According to r²SCAN, ScYSiO5 in C2/c has a unit-cell volume of 794.9 Å³ and a number of atoms in the cell of 64. At the GGA-PBEsol level, LaNbO4 (lanthanum niobate) in P21/c shows a unit-cell volume (Z = 2) of 167.5 Å³. At the r2SCAN+D3(BJ) level, SnTiSSe3 in Cm (remark: doubtful) shows a unit-cell volume (12 atoms) of 282.1 Å³. At the GGA-PBE level, VTaN2 in Imm2 shows a unit-cell volume (Z = 4) of 157.8 Å³. According to r²SCAN, Ca3Ga3Al in Imm2 has a unit-cell volume (14 atoms) of 344.7 Å³. At the r²SCAN level, Be2GaGeSiN5 in C222 shows a unit-cell volume of 370.4 Å³, a number of atoms in the cell of 40 and a volume per atom of 9.260 Å³. According to rigid-ion Morse (force field), LiNbO3-type magnesium metasilicate has a unit-cell volume (hexagonal axes, 30 atoms) of 266.9 Å³ and a volume per atom of 8.896 Å³. At the r2SCAN+U level, NiZnSi2O6 in Pbca shows a unit-cell volume of 856.0 Å³ and a number of atoms in the cell of 80. At the TM level, Pt2ZnPb2 in P-3m1 shows a unit-cell volume (5 atoms) of 106.6 Å³. At the SevenNet-0 (machine-learned potential) level, Nb2CSn MAX phase shows a unit-cell volume of 129.1 Å³ and a number of formula units Z of 2. According to r2SCAN+rVV10, BaY2O4 (barium yttrium oxide) in Pmmn has a unit-cell volume of 504.8 Å³ and a number of atoms in the cell of 28. At the r2SCAN+rVV10 level, CeY2I6 in C2/m shows a unit-cell volume (18 atoms) of 676.4 Å³ and a volume per atom of 37.58 Å³. According to GGA-PBEsol, MgPd3Ag2 in P-3m1 has a unit-cell volume (Z = 1) of 93.12 Å³. At the WC level, rocksalt cesium hydride shows a unit-cell volume of 246.1 Å³ and a number of atoms in the cell of 8. According to r²SCAN, PdRh3Ni4As2P2 in I4mm has a unit-cell volume (24 atoms) of 304.4 Å³. At the r²SCAN level, GeSeO in P31 shows a unit-cell volume (9 atoms) of 189.9 Å³.